MgSn3As2Br2 (R-3m) was studied in r²SCAN+rVV10, where its enthalpy of formation equals -0.65 eV/atom.

Within r²SCAN with HSE06 band edges, nitrogen substituting for oxygen (N(O)) in andalusite (Al2SiO5) (Wyckoff site 4g, x = 0.42, y = 0.64, z = 0) (remark: further charges may be stable) is found to have a ZPL position for electron capture by a center of charge 0 of 4.02 eV, a lattice reorganization energy λ (e⁻ capture, initial q = 0) of 1.44 eV, an average phonon energy for electron capture in charge state 0 of 86 meV, a lower bound on the Huang–Rhys factor S for electron capture in charge state 0 of 16.9, a classical NMP barrier (e⁻ capture, initial charge state 0) of 1.15 eV and a free-to-bound emission peak (radiative electron capture, initial q = 0) of 2.58 eV.

Within r²SCAN, Tl2NaF7 (#166) is found to have a distance to the convex hull of 28 meV per atom, an atomization energy per atom of 3.34 eV/atom, a density ρ of 6.82 g/cm3 and a ΔHf (incl. SOC) of -2.172 eV/atom.

Within r²SCAN, Y6As3P2S (#12) is found to have an Y 4d contribution to N(EF) in states per eV per Y atom of 0.25, an As 4s contribution to N(EF) in states per eV per As atom of 0.001, an As 4p contribution to N(EF) in states per eV per As atom of 0.056, a P 3p contribution to N(EF) in states per eV per P atom of 0.051 and a S 3p contribution to N(EF) in states per eV per S atom of 0.035.

Within r²SCAN, MgCa4Sr15 (#123) is found to have an atomization energy per atom of 1.82 eV/atom and a density ρ of 2.41 g/cm3.

Within GGA-PBEsol, NaCs2NF6 (#225) is found to have a V/N of 15.5 Å^3/atom.

Within r²SCAN, Sn7Cu2Ba3 (#65) is found to have a spectral extent of optical hyperbolicity of 0.00 eV and an average interband ε₂ between 800 and 2500 nm of 43.

Al6Ga3Ba2 (#189) was studied in r²SCAN, where its Ba 5d contribution to N(EF) in states per eV per Ba atom equals 0.42, its Ga 4s contribution to N(EF) in states per eV per Ga atom equals 0.058, its Ga 4p contribution to N(EF) in states per eV per Ga atom equals 0.17 and its Al 3p contribution to N(EF) in states per eV per Al atom equals 0.17.

HfP2O6Cl2 (#164) was studied in r²SCAN+rVV10, where its theoretical minimum vertical band gap in the presence of SOC equals 5.26 eV.

SnIrBaGe2 (#107) was studied in r²SCAN, where its density of states at the Fermi level equals 0.33 per eV per atom.

Au3Cu5Co2Fe2 (#8) (-1% equibiaxial strain in (001)) was studied in GGA-PBEsol, where its distance from cobalt to the furthest atom in its first coordination sphere equals 2.880 angstrom and its strain component in the direction normal to (001) equals 1.333 %.

RuFeYSi2 (#119) was studied in r²SCAN, where its 4d-projected electron count per Y site in the occupied bands equals 2.2, its band center ε_4d − EF of occupied Y states equals -2.85 eV, its 3d-projected electron count per Fe site in the occupied bands equals 6.7, its band center ε_3d − EF of occupied Fe states equals -2.78 eV, its 4d-projected electron count per Ru site in the occupied bands equals 7.6 and its band center ε_4d − EF of occupied Ru states equals -2.77 eV.

DyPm2Li3Te6 (#12) was studied in r²SCAN+rVV10, where its me* (DOS) equals 1.0 m0, its Nc at 300 K equals 2.6e+19 cm^-3, its energy distance from the lowest conduction band to the next equals 0.49 eV, its hole mass equals 0.54 m0, its hole DOS mass mdh equals 1.1 m0 and its effective DOS Nv (T = 300 K) equals 3e+19 cm^-3.

Within r²SCAN, Ge2B2O5 (#1) (temp. 300 K) is found to have a median heat-carrier speed in the most thermally conductive direction of 2.7 km/s and a median lifetime of the phonons responsible for heat conduction along the easiest heat-flow direction of 12 ps.

TaSrS3 (#62) was studied in r²SCAN, where its enthalpy of formation equals -1.64 eV/atom.

Within r²SCAN+U, Co2O5P (#15) is found to have a second-order elastic constant C11 of 251 GPa, a second-order elastic constant C12 of 110 GPa, a second-order elastic constant C13 of 198 GPa, a second-order elastic constant C22 of 184 GPa, a second-order elastic constant C23 of 113 GPa and a second-order elastic constant C33 of 240 GPa.

Ru2NiMo (#123) was studied in r²SCAN, where its nearest-neighbour Mo–Ru distance equals 2.64 angstrom and its nearest-neighbour Ni–Ru distance equals 2.64 angstrom.

Within HSE, ordered Cd0.5Zn0.5Sb (#29) is found to have a theoretical direct band gap of 0.90 eV.

The (01-1) surface of AuPS4 (P-1) (ending in S over S and S, from the bulk band edges) was studied in HSE, where its valence band maximum below the vacuum level equals 6.43 eV.

a (0001)-oriented BiSn2Sr surface (#166) was studied in r²SCAN+rVV10, where its surface energy γ equals 0.48 J/m^2.

Within r²SCAN, AuRhBa2 (#38) is found to have a Ba 5d contribution to N(EF) in states per eV per Ba atom of 0.15, a Rh 4d contribution to N(EF) in states per eV per Rh atom of 0.27 and an Au 5d contribution to N(EF) in states per eV per Au atom of 0.032.

ZrHfGe2O8 (#119) was studied in r²SCAN, where its frequency of the highest phonon mode equals 946 cm⁻¹, its mean vibrational frequency equals 402 cm⁻¹, its TD derived from the average phonon frequency equals 771 K, its maximum phonon gap width Δω_max equals 153 cm⁻¹, its ZPE equals 74.8 meV per atom and its isochoric specific heat capacity (298 K) equals 0.401 J g⁻¹ K⁻¹.

Within r²SCAN+rVV10, a (001)-oriented ordered YTe0.8Se0.2 surface (#87) is found to have a work function Φ of 2.73 eV.

Within r²SCAN, Ti2AlSi3 (Amm2) is found to have an enthalpy of formation of -0.55 eV/atom.

Within r²SCAN+rVV10, InKI2 (#123) is found to have a theoretical minimum vertical band gap in the presence of SOC of 1.51 eV.

Within r²SCAN, Hf2Mg3 (#166) is found to have a second-order elastic constant C11 of 135 GPa, a second-order elastic constant C12 of 41.3 GPa, a second-order elastic constant C13 of 15.9 GPa, a second-order elastic constant C33 of 137 GPa, a second-order elastic constant C44 of 18.0 GPa and a second-order elastic constant C14 of -21.2 GPa.

Within r²SCAN+rVV10, AlO4N (#67) is found to have a density ρ of 2.79 g/cm3, an E_compound − E_competing phases of 85 meV per atom and an atomization energy per atom of 4.76 eV/atom.

HfTiZr2S2Se6 (P1) was studied in rVV10, where its average bond length from Ti to its 6 closest atoms equals 2.600 angstrom.

Within isotropic Eliashberg theory in r²SCAN, rock salt scandium monoselenide (#225) is found to have a r2SCAN-based critical temperature within the isotropic Migdal–Eliashberg formalism of 10.1 K.

Within r²SCAN, GaAu2 (#11) is found to have a mean Bader atomic volume of gold of 20.9 Å^3 and a mean Bader atomic volume of gallium of 13.2 Å^3.

Within HSE, calcium substituting for niobium (Ca(Nb)) in Nb2O5 (niobium pentoxide) (#12) (1 of 8 replaced) is found to have a theoretical maximum gap around the Fermi energy of 2.923 eV, a theoretical occupied-unoccupied gap of 2.923 eV, a net magnetic moment of the simulation cell (spin only) of 1 μB and a maximum local spin moment of 0.562 μB. When undoped Nb2O5 (amorphous) is measured, the band gap is 3.4 eV.

Within r²SCAN, MgCaSe2 (#160) is found to have an enthalpy of formation of -1.79 eV/atom.